Simulation summary

Crystal, Space group, Method, Result
Mg4Rh5Zn, P4/mmm, r2SCAN, maximum ρλ over the transport axes 11.0 ×10⁻¹⁶ Ω m²
Pd2Ni2La3Ge4, Immm, r2SCAN, maximum ρλ over the transport axes 34.0 ×10⁻¹⁶ Ω m²
Sr2NiGe2, C2/m, r2SCAN, maximum ρλ over the transport axes 53.6 ×10⁻¹⁶ Ω m²
Pt9ZrHf2, P4/mmm, r2SCAN, maximum ρλ over the transport axes 81.5 ×10⁻¹⁶ Ω m²
Ga5Ag3Ba2, Ibam, r2SCAN, maximum ρλ over the transport axes 35.0 ×10⁻¹⁶ Ω m²
ZnCuTe2, R3m, r2SCAN+rVV10, maximum ρλ over the transport axes 24.1 ×10⁻¹⁶ Ω m²
InNi2Sr2, Immm, r2SCAN, maximum ρλ over the transport axes 44.2 ×10⁻¹⁶ Ω m²; spin polarization P of the electric current -2 %
Al2Ga2In, P4/mbm, r2SCAN, maximum ρλ over the transport axes 9.78 ×10⁻¹⁶ Ω m²
Zn3Ir2Ti3, P-62m, r2SCAN, maximum ρλ over the transport axes 18.2 ×10⁻¹⁶ Ω m²
CoNi2Se6, C2/m, r2SCAN+rVV10, maximum ρλ over the transport axes 56.5 ×10⁻¹⁶ Ω m²
NiY2Ge, P2_1/m, r2SCAN, maximum ρλ over the transport axes 154 ×10⁻¹⁶ Ω m²
HgMo6S8, R-3, r2SCAN, maximum ρλ over the transport axes 35.1 ×10⁻¹⁶ Ω m²
In5NiSc3, P-62m, r2SCAN, maximum ρλ over the transport axes 36.8 ×10⁻¹⁶ Ω m²
Y4PdGa3, Pmm2, r2SCAN, maximum ρλ over the transport axes 62.9 ×10⁻¹⁶ Ω m²; spin polarization P of the electric current 9 %
In5Pd6Hf, Cmmm, r2SCAN, maximum ρλ over the transport axes 24.0 ×10⁻¹⁶ Ω m²
Zn16PdCa2, R3m, r2SCAN, maximum ρλ over the transport axes 19.5 ×10⁻¹⁶ Ω m²
GaRh5Ca2B2, P4/mbm, r2SCAN, maximum ρλ over the transport axes 23.5 ×10⁻¹⁶ Ω m²
ZnNi8Y3, R3m, r2SCAN, maximum ρλ over the transport axes 18.1 ×10⁻¹⁶ Ω m²
GaRh2La, Pmmn, r2SCAN, maximum ρλ over the transport axes 37.1 ×10⁻¹⁶ Ω m²
Al4GaPt3Y2, P-4m2, r2SCAN, maximum ρλ over the transport axes 31.4 ×10⁻¹⁶ Ω m²
HfBi2F11, Ibam, r2SCAN, maximum ρλ over the transport axes 916 ×10⁻¹⁶ Ω m²
Al5Zn2Hf, C2/m, r2SCAN, maximum ρλ over the transport axes 16.2 ×10⁻¹⁶ Ω m²
AgCu8Sc3, P3m1, r2SCAN, maximum ρλ over the transport axes 22.7 ×10⁻¹⁶ Ω m²
Be8Re3Ta, P3m1, r2SCAN, maximum ρλ over the transport axes 18.9 ×10⁻¹⁶ Ω m²
AgBa6Si2, Immm, r2SCAN, maximum ρλ over the transport axes 140 ×10⁻¹⁶ Ω m²; spin polarization P of the electric current -6 %
Al2Zn2Au7, Imm2, r2SCAN, maximum ρλ over the transport axes 15.8 ×10⁻¹⁶ Ω m²
Pd3NaH2, Cmmm, r2SCAN, maximum ρλ over the transport axes 25.0 ×10⁻¹⁶ Ω m²
CaNiCN, P4/nmm, r2SCAN, maximum ρλ over the transport axes 24.2 ×10⁻¹⁶ Ω m²
VRh, Cmmm, r2SCAN, maximum ρλ over the transport axes 22.3 ×10⁻¹⁶ Ω m²
Rh4Sb, I4/m, r2SCAN, maximum ρλ over the transport axes 12.1 ×10⁻¹⁶ Ω m²
MgAg3ZnGa, P21/m, r2SCAN, maximum ρλ over the transport axes 16.9 ×10⁻¹⁶ Ω m²
MnAu6In, C2/m, r2SCAN, maximum ρλ over the transport axes 13.2 ×10⁻¹⁶ Ω m²; spin polarization P of the electric current 37 %